AlNb4TiC2 [P-6m2] by PBEsol → volume of the unit cell 116.2 Å³, number of formula units Z 1, volume per atom 14.53 Å³